Calculated properties

Q: What does r2SCAN+rVV10 give for monoclinic RhLa6P2S3 (C2/m)?
A: The electrons per atom (filled shells, La 5d) is 2.0, the electrons per atom (filled shells, La 4f) is 0.2, the band centre from the Fermi level (filled shells, La 4f) is -2.42 eV, the electrons per atom (filled shells, Rh 4d) is 8.4, the band centre from the Fermi level (filled shells, Rh 4d) is -2.46 eV and the electrons per atom (filled shells, P 3p) is 3.8.

Q: What does r²SCAN give for tetragonal In2Pt9Zr (P4/mmm)?
A: The electrons per atom (filled shells, Zr 4d) is 2.9, the band centre from the Fermi level (filled shells, Zr 4d) is -3.64 eV, the electrons per atom (filled shells, Pt 5d) is 9.0, the band centre from the Fermi level (filled shells, Pt 5d) is -3.27 eV, the electrons per atom (filled shells, In 5s) is 1.2 and the band centre from the Fermi level (filled shells, In 5s) is -6.29 eV.

Task: estimate the r2SCAN+U result for rhodonite (manganese(II) metasilicate) (P-1).
Answer: electrons per atom (filled shells, Mn 3d) 5.2, band centre from the valence band top (filled shells, Mn 3d) -2.27 eV, electrons per atom (filled shells, Si 3p) 0.9, band centre from the valence band top (filled shells, Si 3p) -5.80 eV, electrons per atom (filled shells, O 2p) 5.2 and band centre from the valence band top (filled shells, O 2p) -4.13 eV

Q: What does r2SCAN+rVV10 give for SmB6O8[B(OH)3](OH)5 (P-1)?
A: The electrons per atom (filled shells, Sm 5d) is 1.1, the band centre from the valence band top (filled shells, Sm 5d) is -2.99 eV, the electrons per atom (filled shells, H 1s) is 0.4, the band centre from the valence band top (filled shells, H 1s) is -6.57 eV, the electrons per atom (filled shells, B 2p) is 1.1 and the band centre from the valence band top (filled shells, B 2p) is -5.24 eV.

Q: What does r²SCAN give for monoclinic Au6Ti2Hf (C2/m)?
A: The electrons per atom (filled shells, Hf 5d) is 3.1, the band centre from the Fermi level (filled shells, Hf 5d) is -3.53 eV, the electrons per atom (filled shells, Ti 3d) is 2.9, the band centre from the Fermi level (filled shells, Ti 3d) is -1.91 eV, the electrons per atom (filled shells, Au 5d) is 9.6 and the band centre from the Fermi level (filled shells, Au 5d) is -5.33 eV.

Task: estimate the r²SCAN result for rhombohedral barium orthotellurate (Ba3TeO6) (R-3).
Answer: electrons per atom (filled shells, Ba 5p) 5.9, band centre from the valence band top (filled shells, Ba 5p) -10.76 eV, electrons per atom (filled shells, Te 5s) 0.7, band centre from the valence band top (filled shells, Te 5s) -8.44 eV, electrons per atom (filled shells, Te 5p) 1.2 and band centre from the valence band top (filled shells, Te 5p) -4.41 eV

Q: What does r²SCAN give for rhombohedral Pt8Ca3Sb (R3m)?
A: The electrons per atom (filled shells, Pt 5d) is 9.1, the band centre from the Fermi level (filled shells, Pt 5d) is -3.26 eV, the electrons per atom (filled shells, Sb 5s) is 1.8, the band centre from the Fermi level (filled shells, Sb 5s) is -9.47 eV, the electrons per atom (filled shells, Sb 5p) is 3.4 and the band centre from the Fermi level (filled shells, Sb 5p) is -3.92 eV.

Q: What does r²SCAN give for tetragonal SnMgSc (P4/nmm)?
A: The electrons per atom (filled shells, Sc 3d) is 1.9, the band centre from the Fermi level (filled shells, Sc 3d) is -1.41 eV, the electrons per atom (filled shells, Sn 5s) is 1.5, the band centre from the Fermi level (filled shells, Sn 5s) is -7.82 eV, the electrons per atom (filled shells, Sn 5p) is 3.8 and the band centre from the Fermi level (filled shells, Sn 5p) is -2.56 eV.

Q: What does r2SCAN+rVV10 give for triclinic C17H9Cl2NO3Zn (P-1)?
A: The electrons per atom (filled shells, N 2p) is 3.6, the band centre from the valence band top (filled shells, N 2p) is -4.84 eV, the electrons per atom (filled shells, H 1s) is 0.7, the band centre from the valence band top (filled shells, H 1s) is -5.88 eV, the electrons per atom (filled shells, Zn 3d) is 10 and the band centre from the valence band top (filled shells, Zn 3d) is -5.08 eV.

Task: estimate the r²SCAN result for ZrRh4Al3 (R-3m).
Answer: electrons per atom (filled shells, Zr 4d) 2.9, band centre from the Fermi level (filled shells, Zr 4d) -3.79 eV, electrons per atom (filled shells, Rh 4d) 8.4, band centre from the Fermi level (filled shells, Rh 4d) -3.48 eV, electrons per atom (filled shells, Al 3p) 2.1 and band centre from the Fermi level (filled shells, Al 3p) -4.36 eV

Q: What does r2SCAN+rVV10 give for C23H24Cl2CoN5O2P (P1)?
A: The electrons per atom (filled shells, C 2p) is 2.8, the band centre from the valence band top (filled shells, C 2p) is -5.74 eV, the electrons per atom (filled shells, P 3p) is 1.6, the band centre from the valence band top (filled shells, P 3p) is -7.10 eV, the electrons per atom (filled shells, O 2p) is 4.8 and the band centre from the valence band top (filled shells, O 2p) is -4.33 eV.

Q: What does r2SCAN+rVV10 give for orthorhombic In2CdBr4 (Pbam)?
A: The electrons per atom (filled shells, Cd 4d) is 10, the band centre from the valence band top (filled shells, Cd 4d) is -8.17 eV, the electrons per atom (filled shells, In 5s) is 1.9, the band centre from the valence band top (filled shells, In 5s) is -2.57 eV, the electrons per atom (filled shells, In 5p) is 0.9 and the electrons per atom (filled shells, Br 4p) is 5.5.